Computed values

Q: What does HSE06+SOC give for CB electrons in PdTa2Se2S4 (C2/m)?
A: The absolute Seebeck coefficient S(T = 900 K) at doping level N = 1e+19 cm⁻³ is -7 uV/K, the absolute Seebeck coefficient S(T = 900 K) at doping level N = 1e+20 cm⁻³ is -15 uV/K and the absolute Seebeck coefficient S(T = 900 K) at doping level N = 1e+21 cm⁻³ is -46 uV/K.

Task: estimate the DD-RSH-CAM with spin-orbit coupling result for ScAlSe3 (Pnma).
Answer: calculated energy by which the lowest direct gap exceeds the band gap with the DD-RSH-CAM functional 0.02 eV